Crystal; Symmetry; Theory; Real dielectric function ε1(633 nm); Imaginary part of the dielectric constant at a wavelength of 633 nm
Au2Mg; Cmcm; r2SCAN; -18; 12